Computed values

r²SCAN gives Ti2Nb in P21/m a 3d-projected local density of states at the Fermi level per eV per titanium atom of 1.08 and a 4d-projected local density of states at the Fermi level per eV per niobium atom of 0.87. r²SCAN predicts that Pt12Sn3V in No. 123 has a 3d-projected local density of states at the Fermi level per eV per vanadium atom of 0.62, a 5d-projected local density of states at the Fermi level per eV per platinum atom of 0.43, a 5s-projected local density of states at the Fermi level per eV per tin atom of 0.004 and a 5p-projected local density of states at the Fermi level per eV per tin atom of 0.085. r2SCAN+rVV10 gives TiSbS4 in P2/m a 3d-projected local density of states at the Fermi level per eV per titanium atom of 0.94, a 5s-projected local density of states at the Fermi level per eV per antimony atom of 0.38, a 5p-projected local density of states at the Fermi level per eV per antimony atom of 0.031 and a 3p-projected local density of states at the Fermi level per eV per sulfur atom of 0.23. r²SCAN predicts that Al4CuPd3 in No. 123 has a 4d-projected local density of states at the Fermi level per eV per palladium atom of 0.18, a 3d-projected local density of states at the Fermi level per eV per copper atom of 0.062 and a 3p-projected local density of states at the Fermi level per eV per aluminum atom of 0.27. r²SCAN predicts that Ca2Ag3In2 in C2/m has a 3d-projected local density of states at the Fermi level per eV per calcium atom of 0.49, a 4d-projected local density of states at the Fermi level per eV per silver atom of 0.056, a 5s-projected local density of states at the Fermi level per eV per indium atom of 0.037 and a 5p-projected local density of states at the Fermi level per eV per indium atom of 0.91. r²SCAN predicts that Cu4La5Mg in No. 123 has a 5d-projected local density of states at the Fermi level per eV per lanthanum atom of 1.13, a 4f-projected local density of states at the Fermi level per eV per lanthanum atom of 0.12 and a 3d-projected local density of states at the Fermi level per eV per copper atom of 0.13. r²SCAN predicts that Sr4SnSi3 in Pmm2 has a 4d-projected local density of states at the Fermi level per eV per strontium atom of 0.38, a 5s-projected local density of states at the Fermi level per eV per tin atom of 0.033, a 5p-projected local density of states at the Fermi level per eV per tin atom of 0.20 and a 3p-projected local density of states at the Fermi level per eV per silicon atom of 0.16. r²SCAN gives Bi2PZr6 in No. 189 a 4d-projected local density of states at the Fermi level per eV per zirconium atom of 0.93, a 6s-projected local density of states at the Fermi level per eV per bismuth atom of 0.016, a 6p-projected local density of states at the Fermi level per eV per bismuth atom of 0.12 and a 3p-projected local density of states at the Fermi level per eV per phosphorus atom of 0.12. r²SCAN gives Al3CoNiRhZr3 in No. 174 a 4d-projected local density of states at the Fermi level per eV per zirconium atom of 0.57, a 3d-projected local density of states at the Fermi level per eV per cobalt atom of 0.60, a 3d-projected local density of states at the Fermi level per eV per nickel atom of 0.38, a 4d-projected local density of states at the Fermi level per eV per rhodium atom of 0.35 and a 3p-projected local density of states at the Fermi level per eV per aluminum atom of 0.36. r²SCAN gives La5In2Ge in Pbam a 5d-projected local density of states at the Fermi level per eV per lanthanum atom of 0.82, a 4f-projected local density of states at the Fermi level per eV per lanthanum atom of 0.097, a 5s-projected local density of states at the Fermi level per eV per indium atom of 0.024, a 5p-projected local density of states at the Fermi level per eV per indium atom of 0.49, a 4s-projected local density of states at the Fermi level per eV per germanium atom of 0.022 and a 4p-projected local density of states at the Fermi level per eV per germanium atom of 0.38. r²SCAN gives B3CoTa in No. 63 a 5d-projected local density of states at the Fermi level per eV per tantalum atom of 0.36, a 3d-projected local density of states at the Fermi level per eV per cobalt atom of 0.58 and a 2p-projected local density of states at the Fermi level per eV per boron atom of 0.070. r²SCAN gives Co2Mg3P2 in No. 63 a 3d-projected local density of states at the Fermi level per eV per cobalt atom of 0.58 and a 3p-projected local density of states at the Fermi level per eV per phosphorus atom of 0.19. r²SCAN predicts that Ga5Sc in No. 65 has a 3d-projected local density of states at the Fermi level per eV per scandium atom of 0.73, a 4s-projected local density of states at the Fermi level per eV per gallium atom of 0.11 and a 4p-projected local density of states at the Fermi level per eV per gallium atom of 0.29. r²SCAN predicts that LaNiCu2 in P-1 has a 5d-projected local density of states at the Fermi level per eV per lanthanum atom of 0.75, a 4f-projected local density of states at the Fermi level per eV per lanthanum atom of 0.086, a 3d-projected local density of states at the Fermi level per eV per nickel atom of 0.48 and a 3d-projected local density of states at the Fermi level per eV per copper atom of 0.089. r²SCAN predicts that AlGe4Ni15 in No. 123 has a 3d-projected local density of states at the Fermi level per eV per nickel atom of 0.67, a 3p-projected local density of states at the Fermi level per eV per aluminum atom of 0.047, a 4s-projected local density of states at the Fermi level per eV per germanium atom of 0.006 and a 4p-projected local density of states at the Fermi level per eV per germanium atom of 0.066. r²SCAN gives InPt2Sr8 in No. 12 a 4d-projected local density of states at the Fermi level per eV per strontium atom of 0.69, a 5d-projected local density of states at the Fermi level per eV per platinum atom of 0.096, a 5s-projected local density of states at the Fermi level per eV per indium atom of 0.031 and a 5p-projected local density of states at the Fermi level per eV per indium atom of 1.47.